Simulation summary

According to HSE06, Ti on Hf's site in amorphous HfAl2O5 (mean over sites) (remark: this method missed its lab check; a learned potential made the glass; only 1 of 6 sites gave a value) has a vertical charge transition level above the VBM, charge +1 to 0 of 2.46 eV and an E_c − E_vert(+1→0) of 3.28 eV.
At the r²SCAN level, orthorhombic SrSn2O3 in Pnma shows a lattice thermal conductivity along the a axis at 300 K from the Boltzmann transport equation with r2SCAN of 2.36 W m-1 K-1, a κ_ph(300 K) parallel to b from the Peierls–Boltzmann equation at the r²SCAN level of 5.80 W m-1 K-1, a lattice thermal conductivity along [001] at 300 K obtained by solving the BTE with r2SCAN force constants of 2.05 W m-1 K-1, a Λ at κ_cum/κ_L = 0.5 (r2SCAN phonon BTE, 300 K) of 23.1 nm, a lattice contribution to the thermal conductivity at 300 K (directional average, single isotope per element, r2SCAN + BTE) of 3.44 W m-1 K-1 and a four-phonon (4ph) share of scattering among the phonons responsible for heat transport at 300 K from the Peierls–Boltzmann equation in r2SCAN of 6.0 %.